Calculated properties

Formula & Symmetry & Functional & Result \\
\hline
Ag$_{2}$Pt$_{3}$ & C2/m & DFT (PBEsol) & unit cell volume 154.9 Å³; number of formula units Z 2 \\
Ac$_{2}$Ir & Pnma & r2SCAN meta-GGA & unit cell volume 460.2 Å³; number of formula units Z 4 \\
Pb2MgMoO6 & Fm-3m & MACE-MPA-0 (machine-learned potential) & cell volume 521.8 Å³; number of atoms in the cell 40 \\
CoCuIrRh & P3m1 & SevenNet-l3i5 (machine-learned potential) & conventional cell volume 52.38 Å³; number of formula units Z 1 \\
Co$_{4}$Ga & I4/m & optPBE-vdW & conventional cell volume 114.0 Å³; number of atoms in the cell 10 \\
Ti4C2SnPb & P2/m & PET-MAD-S 1.6 (machine-learned potential) & volume of the unit cell (8 atoms) 123.7 Å³ \\
Mg6Cu16Si7-type Ge$_{7}$Ni$_{16}$Ta$_{6}$ & - & DFT (PBE) & unit cell volume (116 atoms) 1492 Å³ \\
BiTe$_{2}$Th & C2/m & r2SCAN+rVV10 & unit cell volume (Z = 4) 574.6 Å³ \\
Ca$_{5}$Ga & P4/mmm & MACE-MPA-0 (machine-learned potential) & cell volume (Z = 1) 216.5 Å³ \\
FeRuSc$_{10}$ & P-1 & r2SCAN meta-GGA & cell volume V (12 atoms) 263.0 Å³ \\
HfO$_{6}$SiSn & P2 & DFT-LDA & unit cell volume 176.6 Å³; number of atoms in the cell 9 \\
Ta3Fe & Fm-3m & RPBE & unit cell volume 263.9 Å³; number of formula units Z 4 \\
Y3PtIn3Sn2 & P-62m & MACE-MPA-0 (machine-learned potential) & unit cell volume 222.8 Å³; number of formula units Z 1; volume per atom 24.76 Å³ \\
MoS$_{4}$Ti & R3m & r2SCAN+D3(BJ) & unit cell volume (hexagonal axes, 18 atoms) 330.1 Å³ \\
IrTe$_{4}$Zr & P2/m & r2SCAN+rVV10 & cell volume (6 atoms) 169.1 Å³ \\
AlCu$_{2}$GaO$_{4}$ & Pmma & BLYP+D3 & volume of the conventional unit cell 174.0 Å³; number of formula units Z 2; volume per atom 10.88 Å³ \\
CdDy$_{2}$Te$_{4}$ & Fd-3m & r2SCAN meta-GGA & conventional cell volume 1989 Å³; number of atoms in the cell 56 \\
IrNd$_{3}$O$_{7}$ & P2$_{1}$/c & r2SCAN meta-GGA & unit-cell volume (Z = 4) 615.1 Å³ \\
Cd$_{8}$O$_{11}$Rb$_{6}$ & C2/c & r2SCAN meta-GGA & cell volume V 1898 Å³; number of formula units Z 4 \\
GeMoSi & P4/nmm & PET-OMat-S (machine-learned potential) & unit cell volume (Z = 2) 91.32 Å³ \\
H$_{6}$LiNa$_{2}$Rh & Fm-3m & DFT (PBEsol) & unit cell volume 371.0 Å³; number of atoms in the cell 40; volume per atom 9.276 Å³ \\
CoCu$_{4}$ & C2/m & r2SCAN meta-GGA & volume of the conventional unit cell 113.5 Å³; number of atoms in the cell 10 \\
Al$_{4}$AsSb$_{3}$ & I-42m & MACE-MPA-0 (machine-learned potential) & volume of the conventional unit cell 449.1 Å³; number of formula units Z 2; volume per atom 28.07 Å³ \\
AgCl$_{5}$Mg$_{2}$ & Cmcm & r2SCAN meta-GGA & unit cell volume (Z = 4) 730.3 Å³ \\
O$_{8}$TaV$_{3}$ & Cmmm & CHGNet 0.3.0 (machine-learned potential) & conventional cell volume (Z = 2) 261.4 Å³; volume per atom 10.89 Å³ \\
KScSn2O6 & Pmm2 & PET-OMat-S (machine-learned potential) & cell volume (Z = 1) 140.4 Å³ \\
delafossite CuLaO$_{2}$ & - & PET-MAD-S 1.6 (machine-learned potential) & volume of the conventional unit cell (hexagonal axes) 215.3 Å³; number of formula units Z 3; volume per atom 17.94 Å³ \\
Mo$_{2}$Ta$_{2}$Ti$_{3}$Zn & P4/mmm & r2SCAN meta-GGA & unit cell volume (Z = 1) 131.2 Å³ \\
LiNd(SO4)2 & P-1 & r2SCAN meta-GGA & cell volume V (24 atoms) 299.3 Å³ \\
KAuS2 & Pmmm & DFT (PBEsol) & unit-cell volume (Z = 1) 103.1 Å³ \\
GeI$_{4}$La$_{4}$Pb & C2/m & rev-vdW-DF2 & cell volume 775.0 Å³; number of formula units Z 2 \\
As$_{2}$Ga$_{3}$InSb$_{2}$ & Pm & DFT-LDA & volume of the conventional unit cell 210.3 Å³; number of formula units Z 1 \\